TlPbAs in P-3m1, No. 164 by r²SCAN+rVV10 -> total magnetic moment per atom 0.00 Bohr magnetons per atom
ordered CdTe₀.₇₅S₀.₂₅ in Cm, No. 8 by PBEsol -> mean nearest-neighbour (NN) distance of sulfur for a coordination number of 4 2.591 angstrom, mean nearest-neighbour (NN) distance of tellurium for a coordination number of 4 2.796 angstrom
B1 HfC by r2SCAN -> V/N 12.5 Å3/atom
RbPbLuF₆ in P1, No. 1, spin-restricted by PBE -> formation energy per atom -3.17 eV atom⁻¹